Simulation summary

## thortveitite-type indium pyrosilicate, -0.8% uniaxial strain along [001]
r²SCAN results
remark: doubtful
directional harmonic mean hole mass ⟨1/m$_{h}$*⟩⁻¹: 2.245 m0

## Y$_{3}$Pt$_{4}$Zn$_{2}$ in No. 12
r²SCAN results
electric field gradient V$_{zz}$ at Zn: 5.25 ×10²¹ V/m²
zinc electric field gradient (EFG) asymmetry parameter: 0.61
size of the Zn NMR quadrupolar coupling C$_{Q}$: 15.5 MHz
Zn NQR frequency ν$_{NQR}$ (highest line): 4.37 MHz

## gadolinium orthoaluminate in No. 206
PBEsol, at the ground state's structure results
estimated energy separation from the Ce³⁺ 5d state to the conduction band minimum: 0.53 eV

## Y$_{3}$Ru$_{3}$Zn in No. 63
r²SCAN results
computed bandgap energy: 0.0 eV

## Ba$_{2}$AuSn in No. 123
r²SCAN results
imaginary part of the dielectric constant due to interband transitions at 0.5 eV: 32
imaginary part of the dielectric constant due to interband transitions at 0.75 eV: 18
imaginary part of the dielectric constant due to interband transitions at 1 eV: 16
imaginary part of the dielectric constant due to interband transitions at 1.25 eV: 16
imaginary part of the dielectric constant due to interband transitions at 1.5 eV: 16
imaginary part of the dielectric constant due to interband transitions at 2 eV: 17

## AlSiP$_{3}$ in No. 62, (100) surface plane, 11.7 Å film
HSE06 results
remark: doubtful: the cells may differ in a second way, such as a distortion that only some of them made, so their differences needn't come from the stated change
surface electron affinity χ: 4.9 eV

## Ag4InSn2Sb in Pmm2
r²SCAN results
volume: 22 Å3/atom

## cesium hexafluorostannate(IV) in No. 164
r²SCAN results
E_above_hull: 0.0 meV/atom
atomization energy per atom: 4.12 eV per atom
crystal density: 4.78 g cm⁻³
formation energy with SOC: -3.013 eV per atom